DFT results

Ac(CN2)F in P2_1/m by r²SCAN => calculated band gap 4.0 eV
Ca2Sn3O8 in C2/m, holes by r2SCAN with spin–orbit coupling (remark: The holes are so heavy that they may hop rather than move in bands, which the calculation assumes) => Seebeck coefficient at 300 K (doping 1e+18 per cm³) 790 μV/K, Seebeck coefficient at 300 K (doping 1e+19 per cm³) 592 μV/K, Seebeck coefficient at 300 K (doping 1e+20 per cm³) 393 μV/K, Seebeck coefficient at 300 K (doping 1e+21 per cm³) 196 μV/K
VFe11Si4 in R-3m by r²SCAN => field gradient Vzz (V) 0.47 ×10²¹ V/m², field gradient's asymmetry (V) 0.00, quadrupole coupling size (V) 0.589 MHz, highest NQR line (V) 0.126 MHz
Hf2SnS4TeSe in Cm by LDA => density of states within about 0.4 eV of the Fermi level 0.199 states/eV per atom
2H-aluminum nitride, scandium–lithium complex (ScAl–LiAl) by r²SCAN => binding energy (positive if they attract) (Li_Al(+1) + Sc_Al(0) → Li_Al–Sc_Al(+1)) 0.04 eV, binding energy (positive if they attract) (Li_Al(0) + Sc_Al(0) → Li_Al–Sc_Al(0)) 0.13 eV, binding energy (positive if they attract) (Li_Al(-1) + Sc_Al(0) → Li_Al–Sc_Al(-1)) 0.09 eV, binding energy (positive if they attract) (Li_Al(-2) + Sc_Al(0) → Li_Al–Sc_Al(-2)) 0.13 eV
Ni3CoPt2 in Pm by r²SCAN => volume 12 Å³/atom
Rb2GaF5 in P4/mmm by PBEsol => lowest optical phonon at the zone centre (negative if imaginary) 59.40 cm⁻¹, mean electronic relative permittivity 2.018, long-wavelength refractive index (mean over directions) 1.420, birefringence (extraordinary less ordinary index) 0.034
Mn6GaGe in P4/mmm by HSE06 => calculated band gap 0.0 eV
bixbyite indium sesquioxide, vacancy–silicon complex (VO–SiIn) by HSE06 => net spin moment (charge +3) 0 μB
FeCo2B in Pnma, (0 1 0) face, terminated by FeB over Co by r²SCAN => work function 4.3 eV
Cu16O7 in I-43m, temperature: 600, bands: hse06, doping: 21 by r2SCAN's bands fitted to HSE06's (with spin-orbit coupling) => band gap of the bands used, in HSE06 with spin-orbit coupling, negative for an overlap 2.14 eV
Nb4VMo5 in P4/mmm by r²SCAN => electrons per atom (filled shells, Nb 4d) 4.2, band centre from the Fermi level (filled shells, Nb 4d) -2.15 eV, electrons per atom (filled shells, V 3d) 3.8, band centre from the Fermi level (filled shells, V 3d) -1.50 eV, electrons per atom (filled shells, Mo 4d) 5.3, band centre from the Fermi level (filled shells, Mo 4d) -2.03 eV
W3Al in Pm-3n by r²SCAN => absorption of a small sphere in water (400 to 700 nm) 9.1 μm²/μm³, absorption of a small sphere in water (700 to 1350 nm) 3.7 μm²/μm³
2H-MoSe2 in P63/mmc by r²SCAN => volume 22 Å³/atom
Ge4Se3S in P-1, germanium-site lanthanum (LaGe), lattice site 2i, frac. coords [0.24, 0.87, 0.38] by HSE06 (remark: further charges may be stable) => transition level above valence band (+1/0) 1.45 eV, transition level below conduction band (+1/0) 0.01 eV
Ba2CaBi2CuF14 in C2/c by r2SCAN+U => field gradient Vzz (Cu) -22.0 ×10²¹ V/m², field gradient's asymmetry (Cu) 0.58, quadrupole coupling size (Cu) 117 MHz, highest NQR line (Cu) 61.7 MHz
Sr2HfPt4Ga3 in P-4m2 by r²SCAN => mean Bader charge (Sr) 1.41 e, mean Bader charge (Hf) 1.64 e, mean Bader charge (Pt) -1.37 e, mean Bader charge (Ga) 0.34 e
MnCu5Zn8 in C2 by r²SCAN => calculated band gap 0.0 eV
wurtzite gallium(III) nitride in P6_3mc, temperature: 500 by Boltzmann equation in r2SCAN => mean lattice thermal conductivity at 500 K by the Boltzmann equation in r2SCAN 125.62 W/(m K), lattice thermal conductivity in its worst direction at 500 K by the Boltzmann equation in r2SCAN 125.42 W/(m K), ratio of the best direction's lattice thermal conductivity to the worst's at 500 K by the Boltzmann equation in r2SCAN 1.00, mean width of the phonons, as a share of their frequency, at 500 K by the Boltzmann equation in r2SCAN 0.35 %, share of the lattice thermal conductivity that is tunnelling between modes at 500 K by the Boltzmann equation in r2SCAN 0.06 %
KRh(SO4)2 in C2/m by r2SCAN shifted to the HSE06 gap => refractive index at long wavelengths 1.75, electronic permittivity 3.08, refractive index at 589 nm 1.79, birefringence at long wavelengths 0.034, birefringence at 589 nm 0.044, Abbe number 30
Cd3TeO6 (cadmium orthotellurate) in R-3 by HSE06 => calculated least direct gap 2.53 eV, calculated band gap with spin-orbit coupling 2.47 eV, density 6.87 g/cm³, energy above competing phases -72 meV/atom
Cd2Sn2As3P in C2 by r2SCAN+rVV10 (remark: may be too low, without LO-TO splitting) => highest phonon frequency 333 cm-1
Co5Pd in P-3m1, at 15 GPa by CHGNet 0.3.0 (machine-learned potential) => lowest optical phonon at the zone centre (negative if imaginary) 52.93 cm⁻¹
SrCaNi(PO4)2 in P-1 by r2SCAN+U => bulk over shear modulus 2.03, longitudinal sound speed 6.07 km/s, transverse sound speed 3.31 km/s, mean sound speed 3.69 km/s, Debye temperature 474 K, minimum lattice thermal conductivity 1.3 W/(m K)